DFT results

r2SCAN meta-GGA gives a neutral missing Al atom (site 2 of 5) in Al5PtCo2Ru2 in P4mm (40-atom cell) (remark: doubtful) a total magnetization of the cell of 2.841 Bohr magnetons.

MVS predicts that Ba substituting for K (9-fold site) in K3Ni2F7 in I4/mmm (1 in 6) (remark: not the ground state) has a total magnetization of the cell of 7 Bohr magnetons and a maximum local spin moment of 1.664 Bohr magnetons.

r2SCAN meta-GGA predicts that Ca at the K position in ScK2CsP2O8 in P-3m1 (1 in 4) (remark: doubtful) has a total magnetization of the cell of 1 Bohr magnetons.

vdW-DF-cx gives a neutral missing Cl atom in TcCoCl6 in P-31m (24-atom cell) (remark: doubtful: the moment doesn't fit the electron count, so bands are partly filled on this k-mesh) a total magnetization of the cell of 10.68 Bohr magnetons and a maximum local spin moment of 2.288 Bohr magnetons.

HISS predicts that Mn substituting for Sc in UScS3 in Cmcm (1 in 6) has a total magnetization of the cell of 21.54 Bohr magnetons and a maximum local spin moment of 4.277 Bohr magnetons.

DFT (PBEsol) predicts that a neutral missing Cl atom in ThCs2Cl6 in P-3m1 (27-atom cell) has a total magnetization of the cell of 1 Bohr magnetons and a maximum local spin moment of 0.250 Bohr magnetons.

rVV10 gives Si substituting for N in r-BN in R3m (1 in 32) a total magnetization of the cell of 1 Bohr magnetons and a maximum local spin moment of 0.175 Bohr magnetons.

r²SCAN+D3(BJ) predicts that a neutral missing Sn atom in SnCaK2O4 in P2/m (32-atom cell) has a total magnetization of the cell of 4 Bohr magnetons and a maximum local spin moment of 0.857 Bohr magnetons.